Calculated properties

[DFT-r2SCAN] LaSc2Y (Fm-3m, no. 225): wavelength of the reflectance dip = 520 nm, dip reflectivity R_dip = 43 %
[DFT-r2SCAN] SrPtSi2 (R-3m): wavelength of the reflectance dip = 400 nm, dip reflectivity R_dip = 28 %
[DFT-r2SCAN] C2HfNb (P4/mmm, no. 123): wavelength of the reflectance dip = 630 nm, dip reflectivity R_dip = 30 %
[DFT-r2SCAN] Ir2NiSc3 (P4/mmm, no. 123): wavelength of the reflectance dip = 420 nm, dip reflectivity R_dip = 32 %
[DFT-r2SCAN] Au3RhSc4 (Pmmm, no. 47): wavelength of the reflectance dip = 470 nm, dip reflectivity R_dip = 27 %
[DFT-r2SCAN] HfIr9Ta2 (P4/mmm, no. 123): wavelength of the reflectance dip = 720 nm, dip reflectivity R_dip = 48 %
[DFT-r2SCAN] Au12Pd3Pt (P4/mmm, no. 123): wavelength of the reflectance dip = 520 nm, dip reflectivity R_dip = 49 %
[DFT-r2SCAN] CaCu6Sb2 (P4/mmm): wavelength of the reflectance dip = 460 nm, dip reflectivity R_dip = 41 %